{"formula": "Nb2S7TeW2", "sg": "P3m1", "case": "neutral oxygen interstitial defect, 36-site supercell", "xc": "HSE12s", "density of states N(E) averaged over approximately EF ± 0.4 eV [states/eV per atom]": 0.299}
{"formula": "Cu2ZnSnSeSTe2", "sg": "Cm", "xc": "HSE06", "formation enthalpy [eV per atom]": -0.42}
{"formula": "Ba2Se4Si", "sg": "P2_1/m", "case": "aluminum substitutional on silicon", "xc": "r²SCAN+rVV10 with HSE06 band edges", "remark": "further charges may be stable", "trap level Et − Ev (0/−1) [eV]": 0.95, "trap depth Ec − Et (0/−1) [eV]": 2.29}
{"formula": "Ga2GeSe", "sg": "I-42d", "xc": "r2SCAN", "mean polar LO phonon energy [meV]": 26}